First-principles data

Within DFT-HSE06, Hf2NbGe2 in P4/mbm is found to have a unit cell volume (10 atoms) of 179.9 Å³.

Within DFT-PBEsol, N5Sc3Y2 in Immm is found to have a volume of the unit cell of 249.0 Å³, a number of atoms in the cell of 20 and a volume per atom of 12.45 Å³.

BCu3S4 in I-42m was studied in BEEF-vdW, where its cell volume V equals 262.0 Å³ and its number of formula units Z equals 2.

AlIr16Os16Ta16Zn15 in I-43m was studied in DFT-r2SCAN, where its volume of the unit cell (Z = 2) equals 1897 Å³.

K2NaNbO4 in I-4 was studied in SevenNet-l3i5 (machine-learned potential), where its cell volume equals 322.5 Å³ and its number of formula units Z equals 2.

As2Rb2Se6Sn in P-3 was studied in r²SCAN+rVV10, where its conventional cell volume equals 333.0 Å³ and its number of atoms in the cell equals 11.

half-Heusler GeIrNb in F-43m was studied in DFT-r2SCAN, where its conventional cell volume (Z = 4) equals 214.6 Å³.

Mn3Nb2Pd in Ama2 was studied in DFT-r2SCAN, where its volume of the unit cell (24 atoms) equals 367.0 Å³.

Zn2Zr3O8 in C2/m was studied in DFT-PBEsol, where its conventional cell volume equals 329.4 Å³ and its number of atoms in the cell equals 26.

Ba5O10Si2Sr in Fmm2 was studied in DFT-r2SCAN, where its cell volume equals 1171 Å³, its number of formula units Z equals 4 and its volume per atom equals 16.26 Å³.

WO2F2 in Fmm2 was studied in HSE06+D3, where its cell volume V equals 257.0 Å³ and its number of atoms in the cell equals 20.

BiIn2Pt3 in P6/mmm was studied in r²SCAN+rVV10, where its unit-cell volume equals 126.7 Å³ and its number of atoms in the cell equals 6.

Within SCAN+rVV10, BiO2Y2 in I4/mmm is found to have a conventional cell volume of 198.4 Å³, a number of atoms in the cell of 10 and a volume per atom of 19.84 Å³.

Au3SeF in P-1 was studied in r²SCAN+rVV10, where its volume of the unit cell (Z = 16) equals 1516 Å³.

CdNi2Sr in R-3m was studied in DFT-HSE06, where its conventional cell volume (hexagonal axes) equals 256.9 Å³, its number of atoms in the cell equals 12 and its volume per atom equals 21.41 Å³.

Within DFT (LDA), Sn2SSe in R-3m is found to have a unit-cell volume (hexagonal axes) of 292.1 Å³ and a number of atoms in the cell of 12.

quartz-type germanium dioxide was studied in r²SCAN+rVV10, where its unit cell volume (9 atoms) equals 118.6 Å³ and its volume per atom equals 13.18 Å³.

F5Fe2Li in Fddd was studied in r²SCAN+U, where its cell volume V equals 871.0 Å³ and its number of atoms in the cell equals 64.

Li2HgSiO4 in Pnma was studied in DFT-r2SCAN, where its unit-cell volume (Z = 4) equals 360.6 Å³ and its volume per atom equals 11.27 Å³.

Al5As4Sb in I-4m2 was studied in DFT-r2SCAN, where its volume of the conventional unit cell (20 atoms) equals 482.2 Å³ and its volume per atom equals 24.11 Å³.

Within DFT-PBEsol, palladium diselenide in P21/c (remark: doubtful: the cell's symmetry or starting geometry may have kept it from a lower structure) is found to have a cell volume V of 124.1 Å³ and a number of formula units Z of 2.

Within DFT-PBEsol, CdSe5Zn4 in Cm is found to have a unit-cell volume of 468.1 Å³ and a number of formula units Z of 2.

Within DFT-r2SCAN, GaI6O18Rb3 in P-1 is found to have a cell volume of 475.7 Å³ and a number of formula units Z of 1.

Ti8O11 in P1 was studied in r²SCAN+U, where its unit-cell volume (Z = 1) equals 207.5 Å³ and its volume per atom equals 10.92 Å³.

Mg6SSe2Te3 in Cm was studied in PBE+D3(BJ), where its conventional cell volume (Z = 2) equals 700.5 Å³.

Mg2Se3Te3Zn4 in P3m1 was studied in PET-OMAD-S (machine-learned potential), where its unit cell volume equals 318.8 Å³, its number of formula units Z equals 1 and its volume per atom equals 26.57 Å³.

Cl6HNp in P-1 was studied in r²SCAN+rVV10, where its cell volume V equals 208.6 Å³ and its number of formula units Z equals 1.

Within DFT-r2SCAN, Ge3La in Cmcm is found to have a unit cell volume of 371.7 Å³ and a number of atoms in the cell of 16.

Within DFT-r2SCAN, CaNiY in Cmcm is found to have a unit cell volume (12 atoms) of 326.6 Å³.

rock-salt zinc oxide was studied in DFT-r2SCAN, where its unit cell volume equals 78.32 Å³, its number of atoms in the cell equals 8 and its volume per atom equals 9.790 Å³.

Within DFT-PBEsol, TaRuCoAl in P4mm is found to have a cell volume V (Z = 1) of 54.55 Å³.

Within DFT-r2SCAN, BaO5Pt2 in P-1 is found to have a cell volume (Z = 4) of 501.1 Å³ and a volume per atom of 15.66 Å³.